DFT results

HSE run on triclinic Ag2B2SSe3 (P1), P1 order with 42% unlike pairs finished: energy per atom referenced to the C2-ordered phase with 50% unlike pairs = 1.973 meV atom⁻¹